Computed values

Q: What does r²SCAN+rVV10 give for a-In₀.₆₂Sn₀.₂₄W₀.₁₄O₁.₈₃ (remark: a learned potential made the glass)?
A: The harmonic phonon specific heat at 500 K is 0.410 J/(g K) and the harmonic phonon specific heat at 600 K is 0.422 J/(g K).

Task: estimate the r²SCAN+rVV10 result for C₁₅H₁₁NO₂S₆ (P1̄, triclinic).
Answer: electron effective mass m* 9.20 m0

Q: What does OFR2 give for BaZnCu2P2 (P-3m1)?
A: The density of states within about 0.2 eV of the Fermi energy is 0.093 states/eV per atom.

Q: What does r²SCAN with HSE06 band edges give for Ca5Si3 on Si(111), with segregated Te (remark: this method failed its lab check)?
A: The barrier height ΦBn is 0.39 eV and the barrier height ΦBp is 0.73 eV.

Task: estimate the HSE06+SOC result for n-type carriers in SrS (Pm3̄m, cubic).
Answer: Seebeck coefficient S at T = 900 K and doping concentration 1e+18 cm⁻³ -656 uV/K, Seebeck coefficient S at T = 900 K and doping concentration 1e+19 cm⁻³ -459 uV/K, Seebeck coefficient S at T = 900 K and doping concentration 1e+20 cm⁻³ -269 uV/K and Seebeck coefficient S at T = 900 K and doping concentration 1e+21 cm⁻³ -112 uV/K

Q: What does r2SCAN give for Au₂SnSb (Pmn2₁, orthorhombic)?
A: The compression modulus is 82 GPa.

Q: What does r2SCAN give for MgNiRh₂B (P4/mmm, tetragonal)?
A: The density of states at the Fermi energy is 0.41 per eV per atom.

Q: What does SevenNet-l3i5 (machine-learned potential) give for Cs₃Ag₂I (P4/mmm, tetragonal)?
A: The volume is 47.0 Å³/atom.